Calculated properties

InGaAl3P5 in R3m, No. 160
functional: r2SCAN
conventional cell volume (hexagonal axes): 644.4 Å³
number of formula units Z: 3
volume per atom: 21.48 Å³

Hf2RhNiCu2Al2 in P-4m2, No. 115
functional: LDA
conventional cell volume (Z = 1): 112.8 Å³

AgSnSb in Ima2
functional: r2SCAN-L
conventional cell volume (12 atoms): 294.2 Å³
volume per atom: 24.51 Å³

orthorhombic GeS in Pnma, No. 62
functional: r2SCAN
conventional cell volume (Z = 4): 175.5 Å³

Rb2LiTlF6 in Fm-3m, No. 225
functional: r2SCAN
conventional cell volume: 612.8 Å³
number of formula units Z: 4
volume per atom: 15.32 Å³

Ti2TeSe6 in C2/m, No. 12
functional: SevenNet-0+D3(BJ) (machine-learned potential)
conventional cell volume (18 atoms): 416.3 Å³

CaPdZn in Pnma, No. 62
functional: r2SCAN
conventional cell volume: 239.3 Å³
number of atoms in the cell: 12

Hg3SbS4Cl in R3m, No. 160
functional: r2SCAN+rVV10
conventional cell volume (hexagonal axes, 27 atoms): 715.0 Å³
volume per atom: 26.48 Å³

Li5GdAg4 in C2/m
functional: r2SCAN
conventional cell volume: 724.4 Å³
number of atoms in the cell: 40
volume per atom: 18.11 Å³

PtBe5 in F-43m, No. 216
functional: r2SCAN
conventional cell volume: 211.7 Å³
number of formula units Z: 4

CsRbAuF in Cmcm
functional: r2SCAN+rVV10
conventional cell volume (Z = 4): 507.7 Å³
volume per atom: 31.73 Å³

SrCa3Zn2 in P4/mmm, No. 123
functional: PBEsol
conventional cell volume: 183.1 Å³
number of formula units Z: 1
volume per atom: 30.51 Å³

ZrSi2O6 in C222
functional: LDA
conventional cell volume: 304.3 Å³
number of formula units Z: 2

Sc2NbSb in Ama2, No. 40
functional: r2SCAN
conventional cell volume (16 atoms): 333.6 Å³
volume per atom: 20.85 Å³

HfNiGa2 in Cmcm, No. 63
functional: HSE06
conventional cell volume: 241.9 Å³
number of formula units Z: 4
volume per atom: 15.12 Å³

GaSF in Amm2, No. 38
functional: rev-vdW-DF2
remark: doubtful: two programs disagree under rev-vdW-DF2
conventional cell volume (6 atoms): 114.8 Å³
volume per atom: 19.14 Å³

Ba3Ir4Si4 in I-43m, No. 217
functional: PBEsol
conventional cell volume (22 atoms): 449.9 Å³
volume per atom: 20.45 Å³

2H-TaS2 in P63/mmc
functional: rev-vdW-DF2
remark: doubtful: a label or description may not fit the structure that was computed
conventional cell volume (Z = 2): 117.4 Å³

DyAu2Al2 in P4/nmm, No. 129
functional: r2SCAN
conventional cell volume: 193.7 Å³
number of atoms in the cell: 10

HgO in R3m, No. 160
functional: PBE
conventional cell volume (hexagonal axes): 112.2 Å³
number of formula units Z: 3
volume per atom: 18.71 Å³

Nb2InC in R-3m, No. 166
functional: PBEsol
conventional cell volume (hexagonal axes, 12 atoms): 186.9 Å³

Ru4RhPt3 in P4mm, No. 99
functional: r2SCAN
conventional cell volume (8 atoms): 113.6 Å³

HfTiO4 in Pc, No. 7
functional: MACE-MPA-0+D3(BJ) (machine-learned potential)
conventional cell volume: 130.4 Å³
number of atoms in the cell: 12
volume per atom: 10.87 Å³

orthorhombic FeS2
functional: r2SCAN
conventional cell volume (Z = 2): 80.81 Å³